crystal  space group  method  B0 [GPa]
C24H26Co  P-1  r2SCAN+rVV10  10
ErCu₂Ga₂  I4/mmm, tetragonal  r2SCAN meta-GGA  106
C15H12BrNO  P21  r2SCAN+rVV10  12
Ba₂AgAuO₄  C2/m, monoclinic  MACE-MPA-0 (machine-learned potential)  68
SrLaNi₂P₂  P-3m1, trigonal  r2SCAN meta-GGA  96
K₃Cu₃Sb₂  R-3m, rhombohedral  PET-OMAD-S (machine-learned potential)  22
Ni₃In  P6₃/mmc, hexagonal  DFT (PBEsol)  175
Cd3Zn2TeSe4  Cm  PET-MAD-S 1.6 (machine-learned potential)  49